* Ti2Ni2InSb (I-42d): HSE06 + spin-orbit coupling undoped conductivity over relaxation time (300 K) 5.4e-05 ×10¹⁸ per Ω m s, undoped conductivity over relaxation time (600 K) 0.052 ×10¹⁸ per Ω m s, undoped conductivity over relaxation time (900 K) 0.63 ×10¹⁸ per Ω m s
* IrP2 (P21/c): HSE06 + spin-orbit coupling undoped conductivity over relaxation time (600 K) 7.1e-05 ×10¹⁸ per Ω m s, undoped conductivity over relaxation time (900 K) 0.0062 ×10¹⁸ per Ω m s
* As₂Te₂Se (R3̄m): HSE06 + spin-orbit coupling undoped conductivity over relaxation time (600 K) 0.017 ×10¹⁸ per Ω m s, undoped conductivity over relaxation time (900 K) 0.25 ×10¹⁸ per Ω m s
* Hf₂ZrNi₄Sb₄ (I4̄2m): r²SCAN + spin-orbit coupling (remark: The undoped crystal's own electrons and holes change the coefficient by 10 μV/K or more up to 10¹⁸ per cm³ at 600 K and up to 10¹⁹ at 900 K, and the second set's often at heavier doping and lower temperature too. Those values, of which some even have their sign reversed, hang on the gap, and on giving electrons and holes the same relaxation time. HSE06 gives these bands a gap of 0.87 eV) undoped conductivity over relaxation time (600 K) 0.0076 ×10¹⁸ per Ω m s, undoped conductivity over relaxation time (900 K) 0.18 ×10¹⁸ per Ω m s
* CaSc₂Te₄ (P2/m): r²SCAN + spin-orbit coupling (remark: The undoped crystal's own electrons and holes change the coefficient by 10 μV/K or more up to 10¹⁸ per cm³ at 300 K, up to 10¹⁹ at 600 K and up to 10²⁰ at 900 K, and the second set's often at heavier doping and lower temperature too. Those values hang on the gap, and on giving electrons and holes the same relaxation time. r2SCAN usually makes a gap too narrow. HSE06 gives these bands a gap of 0.54 eV) undoped conductivity over relaxation time (best conducting, 300 K) 0.044 ×10¹⁸ per Ω m s, undoped conductivity over relaxation time (best conducting, 600 K) 0.77 ×10¹⁸ per Ω m s, undoped conductivity over relaxation time (best conducting, 900 K) 2.6 ×10¹⁸ per Ω m s, undoped conductivity over relaxation time (second, 300 K) 0.037 ×10¹⁸ per Ω m s, undoped conductivity over relaxation time (second, 600 K) 0.65 ×10¹⁸ per Ω m s, undoped conductivity over relaxation time (second, 900 K) 2.2 ×10¹⁸ per Ω m s
* Hg2P3Cl (C2/c): HSE06 + spin-orbit coupling undoped conductivity over relaxation time (900 K) 0.00014 ×10¹⁸ per Ω m s
* TlCuZrS₃ (Cmcm): r²SCAN + spin-orbit coupling (remark: The undoped crystal's own electrons and holes change the coefficient by 10 μV/K or more up to 10¹⁹ per cm³ at 900 K, and the second set's often at heavier doping and lower temperature too. Those values hang on the gap, and on giving electrons and holes the same relaxation time. r2SCAN usually makes a gap too narrow) undoped conductivity over relaxation time (a, 600 K) 0.0047 ×10¹⁸ per Ω m s, undoped conductivity over relaxation time (a, 900 K) 0.14 ×10¹⁸ per Ω m s, undoped conductivity over relaxation time (b, 600 K) 0.00011 ×10¹⁸ per Ω m s, undoped conductivity over relaxation time (b, 900 K) 0.0037 ×10¹⁸ per Ω m s, undoped conductivity over relaxation time (c, 600 K) 0.0011 ×10¹⁸ per Ω m s, undoped conductivity over relaxation time (c, 900 K) 0.031 ×10¹⁸ per Ω m s
* Cu₂InAlSe₂S₂ (P1): HSE06 + spin-orbit coupling undoped conductivity over relaxation time (900 K) 0.00015 ×10¹⁸ per Ω m s
* Ba4SrTe5 (R-3m): HSE06 + spin-orbit coupling undoped conductivity over relaxation time (a, 900 K) 3.1e-05 ×10¹⁸ per Ω m s
* In₅SnSb₃Te (P1): HSE06 + spin-orbit coupling undoped conductivity over relaxation time (third, 300 K) 0.084 ×10¹⁸ per Ω m s, undoped conductivity over relaxation time (third, 600 K) 0.55 ×10¹⁸ per Ω m s, undoped conductivity over relaxation time (third, 900 K) 1.2 ×10¹⁸ per Ω m s
* Ta3B2 (P4/mbm): r²SCAN + spin-orbit coupling (remark: The undoped crystal's own electrons and holes change the coefficient by 10 μV/K or more up to 10²¹ per cm³ at 300 K, up to 10²¹ at 600 K and up to 10²¹ at 900 K, and the second set's often at heavier doping and lower temperature too. Those values hang on the overlap, and on giving electrons and holes the same relaxation time. r2SCAN can close a real gap) undoped conductivity over relaxation time (300 K) 430 ×10¹⁸ per Ω m s, undoped conductivity over relaxation time (600 K) 420 ×10¹⁸ per Ω m s, undoped conductivity over relaxation time (900 K) 420 ×10¹⁸ per Ω m s
* TiTeSe₄ (Imma): r²SCAN + spin-orbit coupling (remark: The undoped crystal's own electrons and holes change the coefficient by 10 μV/K or more up to 10¹⁸ per cm³ at 300 K, up to 10¹⁹ at 600 K and up to 10²⁰ at 900 K, and the second set's often at heavier doping and lower temperature too. Those values hang on the gap, and on giving electrons and holes the same relaxation time. r2SCAN usually makes a gap too narrow. HSE06 gives these bands a gap of 0.45 eV) undoped conductivity over relaxation time (a, 300 K) 0.076 ×10¹⁸ per Ω m s, undoped conductivity over relaxation time (a, 600 K) 0.97 ×10¹⁸ per Ω m s, undoped conductivity over relaxation time (a, 900 K) 3.0 ×10¹⁸ per Ω m s, undoped conductivity over relaxation time (b, 300 K) 0.038 ×10¹⁸ per Ω m s, undoped conductivity over relaxation time (b, 600 K) 0.47 ×10¹⁸ per Ω m s, undoped conductivity over relaxation time (b, 900 K) 1.6 ×10¹⁸ per Ω m s
* CaAl2Si2-type BaMg₂As₂ (P3̄m1): r²SCAN + spin-orbit coupling undoped conductivity over relaxation time (900 K) 0.0029 ×10¹⁸ per Ω m s
* skutterudite CoAs₃: r²SCAN + spin-orbit coupling (remark: The undoped crystal's own electrons and holes change the coefficient by 10 μV/K or more up to 10¹⁹ per cm³ at 600 K and up to 10¹⁹ at 900 K, and the second set's often at heavier doping and lower temperature too. Those values hang on the gap, and on giving electrons and holes the same relaxation time. r2SCAN usually makes a gap too narrow. HSE06 gives these bands a gap of 0.58 eV) undoped conductivity over relaxation time (300 K) 0.087 ×10¹⁸ per Ω m s, undoped conductivity over relaxation time (600 K) 0.97 ×10¹⁸ per Ω m s, undoped conductivity over relaxation time (900 K) 2.5 ×10¹⁸ per Ω m s
* Cu₂HgIn₂S₅ (Cm): r²SCAN + spin-orbit coupling (remark: The undoped crystal's own electrons and holes change the coefficient by 10 μV/K or more up to 10¹⁹ per cm³ at 300 K, up to 10²⁰ at 600 K and up to 10²⁰ at 900 K, and the second set's often at heavier doping and lower temperature too. Those values, of which some even have their sign reversed, hang on the gap, and on giving electrons and holes the same relaxation time. r2SCAN can close a real gap) undoped conductivity over relaxation time (best conducting, 300 K) 1.0 ×10¹⁸ per Ω m s, undoped conductivity over relaxation time (best conducting, 600 K) 2.3 ×10¹⁸ per Ω m s, undoped conductivity over relaxation time (best conducting, 900 K) 3.8 ×10¹⁸ per Ω m s, undoped conductivity over relaxation time (second, 300 K) 0.75 ×10¹⁸ per Ω m s, undoped conductivity over relaxation time (second, 600 K) 2.0 ×10¹⁸ per Ω m s, undoped conductivity over relaxation time (second, 900 K) 3.6 ×10¹⁸ per Ω m s
* BeSnSb₂ (I4̄2d): HSE06 + spin-orbit coupling undoped conductivity over relaxation time (300 K) 0.00083 ×10¹⁸ per Ω m s, undoped conductivity over relaxation time (600 K) 0.097 ×10¹⁸ per Ω m s, undoped conductivity over relaxation time (900 K) 0.63 ×10¹⁸ per Ω m s
* FeB-type HfSi: r²SCAN + spin-orbit coupling (remark: The undoped crystal's own electrons and holes change the coefficient by 10 μV/K or more up to 10²¹ per cm³ at 300 K, up to 10²¹ at 600 K and up to 10²¹ at 900 K, and the second set's often at heavier doping and lower temperature too. Those values, of which some even have their sign reversed, hang on the overlap, and on giving electrons and holes the same relaxation time. HSE06 gives these bands no gap) undoped conductivity over relaxation time (a, 300 K) 120 ×10¹⁸ per Ω m s, undoped conductivity over relaxation time (a, 600 K) 120 ×10¹⁸ per Ω m s, undoped conductivity over relaxation time (a, 900 K) 130 ×10¹⁸ per Ω m s, undoped conductivity over relaxation time (b, 300 K) 130 ×10¹⁸ per Ω m s, undoped conductivity over relaxation time (b, 600 K) 140 ×10¹⁸ per Ω m s, undoped conductivity over relaxation time (b, 900 K) 150 ×10¹⁸ per Ω m s
* SnTeSe₄ (C2/m): r²SCAN + spin-orbit coupling (remark: The undoped crystal's own electrons and holes change the coefficient by 10 μV/K or more up to 10¹⁸ per cm³ at 300 K, up to 10¹⁹ at 600 K and up to 10²⁰ at 900 K, and the second set's often at heavier doping and lower temperature too. Those values, of which some even have their sign reversed, hang on the gap, and on giving electrons and holes the same relaxation time. r2SCAN usually makes a gap too narrow. HSE06 gives these bands a gap of 0.47 eV) undoped conductivity over relaxation time (best conducting, 300 K) 0.038 ×10¹⁸ per Ω m s, undoped conductivity over relaxation time (best conducting, 600 K) 0.98 ×10¹⁸ per Ω m s, undoped conductivity over relaxation time (best conducting, 900 K) 3.9 ×10¹⁸ per Ω m s, undoped conductivity over relaxation time (second, 300 K) 0.036 ×10¹⁸ per Ω m s, undoped conductivity over relaxation time (second, 600 K) 0.89 ×10¹⁸ per Ω m s, undoped conductivity over relaxation time (second, 900 K) 3.6 ×10¹⁸ per Ω m s
* wurtz-stannite Ag₂CdSnS₄: HSE06 + spin-orbit coupling undoped conductivity over relaxation time (a, 900 K) 0.00096 ×10¹⁸ per Ω m s, undoped conductivity over relaxation time (b, 900 K) 0.00075 ×10¹⁸ per Ω m s, undoped conductivity over relaxation time (c, 900 K) 0.00085 ×10¹⁸ per Ω m s
* SmBi₂O₄Cl (P4/mmm): r²SCAN + spin-orbit coupling undoped conductivity over relaxation time (a, 900 K) 0.00043 ×10¹⁸ per Ω m s, undoped conductivity over relaxation time (c, 900 K) 0.00022 ×10¹⁸ per Ω m s
* CdGa4Sb4S (R3m): r²SCAN + spin-orbit coupling (remark: The undoped crystal's own electrons and holes change the coefficient by 10 μV/K or more up to 10¹⁸ per cm³ at 600 K and up to 10¹⁹ at 900 K, and the second set's often at heavier doping and lower temperature too. Those values, of which some even have their sign reversed, hang on the gap, and on giving electrons and holes the same relaxation time. r2SCAN usually makes a gap too narrow. HSE06 gives these bands a gap of 0.55 eV) undoped conductivity over relaxation time (a, 300 K) 0.0091 ×10¹⁸ per Ω m s, undoped conductivity over relaxation time (a, 600 K) 0.19 ×10¹⁸ per Ω m s, undoped conductivity over relaxation time (a, 900 K) 0.68 ×10¹⁸ per Ω m s, undoped conductivity over relaxation time (c, 300 K) 0.0048 ×10¹⁸ per Ω m s, undoped conductivity over relaxation time (c, 600 K) 0.10 ×10¹⁸ per Ω m s, undoped conductivity over relaxation time (c, 900 K) 0.31 ×10¹⁸ per Ω m s
* PbSe (P6₃mc): r²SCAN + spin-orbit coupling (remark: The undoped crystal's own electrons and holes change the coefficient by 10 μV/K or more up to 10¹⁸ per cm³ at 300 K, up to 10¹⁹ at 600 K and up to 10²⁰ at 900 K, and the second set's often at heavier doping and lower temperature too. Those values, of which some even have their sign reversed, hang on the gap, and on giving electrons and holes the same relaxation time. r2SCAN usually makes a gap too narrow. HSE06 gives these bands a gap of 0.11 eV) undoped conductivity over relaxation time (300 K) 0.72 ×10¹⁸ per Ω m s, undoped conductivity over relaxation time (600 K) 3.0 ×10¹⁸ per Ω m s, undoped conductivity over relaxation time (900 K) 6.8 ×10¹⁸ per Ω m s
* B1 HoN: HSE undoped conductivity over relaxation time (600 K) 0.0018 ×10¹⁸ per Ω m s, undoped conductivity over relaxation time (900 K) 0.059 ×10¹⁸ per Ω m s
* ZrGeTe3Se (Cmc21): HSE06 + spin-orbit coupling undoped conductivity over relaxation time (600 K) 0.0013 ×10¹⁸ per Ω m s, undoped conductivity over relaxation time (900 K) 0.035 ×10¹⁸ per Ω m s